{"compound": "cubic Al₃Mn₅", "space_group": "Im3̄m", "method": "r2SCAN+rVV10", "volume of the conventional unit cell (Z = 2) [Å³]": 222.7}
{"compound": "scheelite lutetium lithium fluoride", "method": "vdW-DF-cx", "volume of the conventional unit cell (Z = 4) [Å³]": 279.8}
{"compound": "PtOF2", "space_group": "P21212", "method": "r2SCAN+rVV10", "cell volume (16 atoms) [Å³]": 184.6}
{"compound": "trigonal Cs₃LaAs₂O₇", "space_group": "P3m1", "method": "r2SCAN meta-GGA", "unit cell volume (13 atoms) [Å³]": 273.4}
{"compound": "tetragonal NbFePb₂O₆", "space_group": "P4/mmm", "method": "HSE06 hybrid DFT", "unit cell volume (Z = 1) [Å³]": 127.8}
{"compound": "Zn3InGaO6", "space_group": "R3m", "method": "DFT (PBEsol)", "unit cell volume (hexagonal axes, 33 atoms) [Å³]": 387.7, "volume per atom [Å³]": 11.75}
{"compound": "Rb2TiCl6", "space_group": "P-3m1", "method": "DFT-LDA", "unit cell volume (9 atoms) [Å³]": 217.4}
{"compound": "Pd3Pb", "space_group": "Pm-3m", "method": "r2SCAN+rVV10", "cell volume V [Å³]": 66.40, "number of atoms in the cell": 4}
{"compound": "rhombohedral SnRh₂Ba", "space_group": "R3̄m", "method": "HSE06 hybrid DFT", "unit-cell volume (hexagonal axes, 12 atoms) [Å³]": 296.3}
{"compound": "trigonal NbHf₂S₃Te₃", "space_group": "P3m1", "method": "rVV10", "cell volume V (9 atoms) [Å³]": 230.8}
{"compound": "orthorhombic ZnNiRuHf", "space_group": "Pmmm", "method": "r2SCAN meta-GGA", "volume of the conventional unit cell [Å³]": 57.08, "number of formula units Z": 1, "volume per atom [Å³]": 14.27}
{"compound": "cubic RhRuTiB", "space_group": "F4̄3m", "method": "DFT (PBEsol)", "volume of the unit cell [Å³]": 190.3, "number of formula units Z": 4}
{"compound": "VCu2Zn", "space_group": "Imm2", "method": "r2SCAN meta-GGA", "conventional cell volume (Z = 8) [Å³]": 396.2}
{"compound": "BaHfS3", "space_group": "Pnma", "method": "r2SCAN meta-GGA", "volume of the conventional unit cell [Å³]": 493.0, "number of atoms in the cell": 20}
{"compound": "trigonal Pd₂ZrCeSb₂", "space_group": "P3̄m1", "method": "HSE06 hybrid DFT", "remark": "not the ground state", "volume of the unit cell [Å³]": 132.5, "number of formula units Z": 1}
{"compound": "orthorhombic Cu₃Au", "space_group": "Pmm2", "method": "DFT (PBEsol)", "cell volume V (Z = 1) [Å³]": 51.86}
{"compound": "tetragonal InAg", "space_group": "P4/nmm", "method": "r2SCAN-L", "volume of the unit cell [Å³]": 86.81, "number of formula units Z": 2, "volume per atom [Å³]": 21.70}
{"compound": "WCu5", "space_group": "R32", "method": "r2SCAN meta-GGA", "cell volume (hexagonal axes) [Å³]": 222.4, "number of formula units Z": 3}
{"compound": "cubic Sn₂Au", "space_group": "Fm3̄m", "method": "DFT-LDA", "unit cell volume [Å³]": 289.9, "number of formula units Z": 4}
{"compound": "rhombohedral AgMgCl₃", "space_group": "R3̄", "method": "r2SCAN meta-GGA", "volume of the conventional unit cell (hexagonal axes, Z = 6) [Å³]": 669.7}
{"compound": "orthorhombic CuBiS₂", "space_group": "Cmc2₁", "method": "r2SCAN meta-GGA", "volume of the conventional unit cell [Å³]": 357.1, "number of atoms in the cell": 16}
{"compound": "monoclinic Mg₂SiGeO₆", "space_group": "Cm", "method": "rigid-ion Morse (force field)", "remark": "doubtful: it relaxed to a cell whose proportions differ from the given one's by over 8%", "conventional cell volume [Å³]": 209.6, "number of atoms in the cell": 20}
{"compound": "orthorhombic BiLu₅Se₄", "space_group": "Immm", "method": "HSE06 hybrid DFT", "conventional cell volume [Å³]": 475.6, "number of formula units Z": 2}
{"compound": "InGaSe2", "space_group": "R3m", "method": "PBE+D3(BJ)", "unit cell volume (hexagonal axes, 12 atoms) [Å³]": 320.5}
{"compound": "K", "space_group": "P63/mmc", "method": "r2SCAN meta-GGA", "unit cell volume [Å³]": 952.0, "number of atoms in the cell": 12}
{"compound": "monoclinic Ba₆As₂PO", "space_group": "P2₁/c", "method": "r2SCAN+rVV10", "cell volume [Å³]": 684.4, "number of atoms in the cell": 20, "volume per atom [Å³]": 34.22}
{"compound": "trigonal tin(IV) oxide", "space_group": "P3₂21", "method": "MACE-MPA-0 (machine-learned potential)", "volume of the unit cell [Å³]": 174.0, "number of formula units Z": 3}
{"compound": "BaZnAl3", "space_group": "I4mm", "method": "r2SCAN meta-GGA", "cell volume (10 atoms) [Å³]": 227.1}
{"compound": "rhombohedral ZrTeHCl", "space_group": "R3m", "method": "SevenNet-0+D3(BJ) (machine-learned potential)", "unit cell volume (hexagonal axes, Z = 3) [Å³]": 227.2}
{"compound": "rhombohedral AuK₄RbP₂", "space_group": "R3̄m", "method": "vdW-DF-cx", "conventional cell volume (hexagonal axes) [Å³]": 725.7, "number of atoms in the cell": 24}
{"compound": "rhombohedral Mg₂CdBr₆·12H₂O", "space_group": "R3̄", "method": "r2SCAN+rVV10", "unit cell volume (hexagonal axes) [Å³]": 1611, "number of formula units Z": 3, "volume per atom [Å³]": 11.93}
{"compound": "monoclinic AgKRbAs", "space_group": "P2₁/m", "method": "MACE-MPA-0 (machine-learned potential)", "unit cell volume [Å³]": 256.0, "number of formula units Z": 2, "volume per atom [Å³]": 32.00}